Simulation summary

NdIrGe2 [No. 71]
functional: r²SCAN
interband ε2 (3 eV): 14
interband ε2 (5 eV): 11

Nb2BeB [Amm2]
functional: r²SCAN
interband ε2 (3 eV): 15
interband ε2 (5 eV): 17

Sc3Ru3SiP2 [P-62m]
functional: r²SCAN
interband ε2 (0.5 eV): 7.1
interband ε2 (0.75 eV): 7.2
interband ε2 (1 eV): 6.3
interband ε2 (1.25 eV): 8.8
interband ε2 (1.5 eV): 14
interband ε2 (2 eV): 24

Mg2In3Bi2 [C2/m]
functional: r2SCAN+rVV10
interband ε2 (3 eV): 15
interband ε2 (5 eV): 2.8